r2SCAN + SOC predicts that the lanthanum manganese nitride La$_{2}$MnN$_{3}$ [Immm, No. 71] has an orbital moments (spins along [1 −0.02 0], Mn) of -0.010 μB.
r2SCAN + SOC gives the Zr-Cr-Mn compound ZrCrMn [Imma, No. 74] an orbital moments (spins along a, Zr) of 0.004 μB, an orbital moments (spins along a, Cr) of -0.029 μB and an orbital moments (spins along b, Cr) of -0.023 μB.
r2SCAN + SOC gives Co6NiRh [P-6m2] an orbital moments (spins along c, Ni) of 0.043 μB and an orbital moments (spins along a, Ni) of 0.040 μB.
r2SCAN + SOC gives the nickel cobalt germanide Ni$_{2}$CoGe [P4/mmm, No. 123] an orbital moments (spins along c, Ni) of 0.027 μB, an orbital moments (spins along c, Co) of 0.060 μB, an orbital moments (spins along a, Ni) of 0.022 μB and an orbital moments (spins along a, Co) of 0.058 μB.